{"formula": "Cu3TiTe3I", "sg": "R3m", "case": "temperature: 300", "xc": "Boltzmann equation in PET-MAD, on a structure that the potential relaxed and DFT didn't", "mean lattice thermal conductivity at 300 K by the Boltzmann equation in a learned potential [W/(m K)]": 3.31, "lattice thermal conductivity in its best direction at 300 K by the Boltzmann equation in a learned potential [W/(m K)]": 3.80, "lattice thermal conductivity in its worst direction at 300 K by the Boltzmann equation in a learned potential [W/(m K)]": 3.07, "ratio of the best direction's lattice thermal conductivity to the worst's at 300 K by the Boltzmann equation in a learned potential": 1.24, "mean lattice thermal conductivity with one isotope of each element at 300 K by the Boltzmann equation in a learned potential [W/(m K)]": 3.35, "mean width of the phonons, as a share of their frequency, at 300 K by the Boltzmann equation in a learned potential [%]": 2.27}